First-principles data

r2SCAN+rVV10 run on TbLiCs2Cl6 in No. 225 finished: crystallographic density D_x = 3.80 g/cc, decomposition energy (negative if stable) = -27 meV atom⁻¹
r2SCAN+rVV10 run on YbLuCuSe3 in Cmcm finished: crystallographic density D_x = 8.25 g/cc, decomposition energy (negative if stable) = 33 meV atom⁻¹, crystal binding energy relative to isolated atoms = 4.85 eV per atom
r2SCAN+rVV10 run on AgBaP in No. 194 finished: crystallographic density D_x = 5.95 g/cc, crystal binding energy relative to isolated atoms = 3.87 eV per atom
r2SCAN+rVV10 run on NbTe in No. 59, spin polarisation off finished: crystallographic density D_x = 8.64 g/cc, crystal binding energy relative to isolated atoms = 4.82 eV per atom, density of states at the Fermi level = 0.886 per eV per atom
r2SCAN+rVV10 run on K3S2 in No. 71 finished: crystallographic density D_x = 1.81 g/cc, decomposition energy (negative if stable) = 65 meV atom⁻¹, crystal binding energy relative to isolated atoms = 2.93 eV per atom
DFT (PBE) run on FeKS2 in No. 15 finished: crystallographic density D_x = 2.36 g/cc, crystal binding energy relative to isolated atoms = 3.60 eV per atom; vs expt.: density = 2.663 g/cm³ (pore-free reference density)
r2SCAN meta-GGA run on NaCa2Al6 in P-3m1 finished: crystallographic density D_x = 2.33 g/cc, crystal binding energy relative to isolated atoms = 3.21 eV per atom, density of states at the Fermi level = 0.497 per eV per atom
r2SCAN meta-GGA run on Ni2La in No. 139 finished: crystallographic density D_x = 7.66 g/cc, crystal binding energy relative to isolated atoms = 4.63 eV per atom, density of states at the Fermi level = 0.631 per eV per atom
r2SCAN meta-GGA run on HfHg4Cl6 in No. 12 finished: crystallographic density D_x = 5.56 g/cc, decomposition energy (negative if stable) = 17 meV atom⁻¹, crystal binding energy relative to isolated atoms = 2.66 eV per atom
r2SCAN meta-GGA run on GaAu2BS4 in No. 23 finished: crystallographic density D_x = 6.10 g/cc, decomposition energy (negative if stable) = 36 meV atom⁻¹, crystal binding energy relative to isolated atoms = 3.88 eV per atom
r2SCAN+U run on PdFeAgF6 in No. 149 finished: crystallographic density D_x = 4.91 g/cc, decomposition energy (negative if stable) = 37 meV atom⁻¹
r2SCAN meta-GGA run on Co4MgY3 in No. 25 finished: crystallographic density D_x = 5.55 g/cc, crystal binding energy relative to isolated atoms = 4.15 eV per atom, density of states at the Fermi level = 0.55 per eV per atom
r2SCAN+D4 run on beta-BiI finished: crystallographic density D_x = 6.73 g/cc, decomposition energy (negative if stable) = 10 meV atom⁻¹
r2SCAN meta-GGA run on Rh2Ir7C in P-3m1 finished: crystallographic density D_x = 19.45 g/cc, crystal binding energy relative to isolated atoms = 6.67 eV per atom, density of states at the Fermi level = 0.877 per eV per atom
DFT (PBEsol) run on Cs2YAcS4 in P2/m finished: crystallographic density D_x = 4.77 g/cc
r2SCAN meta-GGA run on Mg3SiS4Br2 in I41/amd finished: crystallographic density D_x = 2.67 g/cc, decomposition energy (negative if stable) = 415 meV atom⁻¹, crystal binding energy relative to isolated atoms = 3.46 eV per atom
r2SCAN meta-GGA run on Cd2CaP2 in No. 164 finished: crystallographic density D_x = 4.84 g/cc, decomposition energy (negative if stable) = -102 meV atom⁻¹, crystal binding energy relative to isolated atoms = 2.92 eV per atom; vs expt.: density = 4.87 g/cm³ (CaAl2Si2 type, X-ray density, X-ray diffraction)
r2SCAN+D4 run on SiPNCl6 in No. 1 finished: crystallographic density D_x = 1.98 g/cc, decomposition energy (negative if stable) = 61 meV atom⁻¹
r2SCAN meta-GGA run on Rh2MoNa3As3 in No. 11 finished: crystallographic density D_x = 5.68 g/cc, crystal binding energy relative to isolated atoms = 3.68 eV per atom, density of states at the Fermi level = 0.295 per eV per atom
r2SCAN meta-GGA run on SnMn3N antiperovskite finished: crystallographic density D_x = 7.24 g/cc, decomposition energy (negative if stable) = -8 meV atom⁻¹, crystal binding energy relative to isolated atoms = 3.88 eV per atom, density of states at the Fermi level = 0.32 per eV per atom
DFT (PBE) run on Mn3Nb3Ge2Sb in No. 189 finished: crystallographic density D_x = 8.25 g/cc, decomposition energy (negative if stable) = 92 meV atom⁻¹, crystal binding energy relative to isolated atoms = 4.99 eV per atom, density of states at the Fermi level = 0.59 per eV per atom
r2SCAN+rVV10 run on CrBr2 in No. 14 finished: crystallographic density D_x = 4.49 g/cc, crystal binding energy relative to isolated atoms = 3.21 eV per atom; vs expt.: CrBr2 (C2/m): cohesive energy = 3.18 eV per atom (heats of formation); CrBr2 (monoclinic, C2/m): density = 4.236 g/cm³ (298 K)
r2SCAN+rVV10 run on CdBaLi8 in No. 160 finished: crystallographic density D_x = 2.00 g/cc, crystal binding energy relative to isolated atoms = 1.68 eV per atom, density of states at the Fermi level = 0.572 per eV per atom
r2SCAN meta-GGA run on NaSbSe2 in Fdd2 finished: crystallographic density D_x = 4.70 g/cc, decomposition energy (negative if stable) = 10 meV atom⁻¹, crystal binding energy relative to isolated atoms = 2.92 eV per atom; vs expt.: NaSbSe2 (β, NaCl type, high-temperature modification, Fm-3m): density = 4.73 g/cm³ (X-ray density)
r2SCAN+rVV10 run on Al4PtLaGe2 in No. 166 finished: crystallographic density D_x = 6.00 g/cc, decomposition energy (negative if stable) = -65 meV atom⁻¹, crystal binding energy relative to isolated atoms = 4.94 eV per atom, density of states at the Fermi level = 0.19 per eV per atom
r2SCAN meta-GGA run on BeFeSi in No. 107 finished: crystallographic density D_x = 5.40 g/cc, crystal binding energy relative to isolated atoms = 4.63 eV per atom; vs expt.: BeFeSi (Γ): density = 5.13 g/cm³
r2SCAN meta-GGA run on MgPb2F6 in No. 162 finished: crystallographic density D_x = 6.49 g/cc, decomposition energy (negative if stable) = 156 meV atom⁻¹, crystal binding energy relative to isolated atoms = 4.23 eV per atom
r2SCAN+rVV10 run on vacancy-ordered double perovskite SnRb2Br6 in No. 225 finished: crystallographic density D_x = 4.30 g/cc, decomposition energy (negative if stable) = -103 meV atom⁻¹, crystal binding energy relative to isolated atoms = 2.96 eV per atom
DFT (PBE) run on ZnO2H2 in No. 19 finished: crystallographic density D_x = 3.05 g/cc, decomposition energy (negative if stable) = -3 meV atom⁻¹, crystal binding energy relative to isolated atoms = 3.58 eV per atom; vs expt.: density = 3.03 g/cm³
r2SCAN meta-GGA run on La4LuS4Cl in I4/m finished: crystallographic density D_x = 6.12 g/cc, decomposition energy (negative if stable) = 104 meV atom⁻¹, crystal binding energy relative to isolated atoms = 5.51 eV per atom, density of states at the Fermi level = 0.57 per eV per atom
r2SCAN meta-GGA run on SnPbRh4Th4 in No. 47 finished: crystallographic density D_x = 12.10 g/cc, decomposition energy (negative if stable) = 108 meV atom⁻¹, crystal binding energy relative to isolated atoms = 5.97 eV per atom, density of states at the Fermi level = 0.36 per eV per atom
r2SCAN+rVV10 run on Bi2Pd in No. 164 finished: crystallographic density D_x = 11.25 g/cc, crystal binding energy relative to isolated atoms = 3.33 eV per atom, density of states at the Fermi level = 0.544 per eV per atom; vs expt.: Bi2Pd (α, C2/m): density = 11.65 g/cm³ (X-ray density)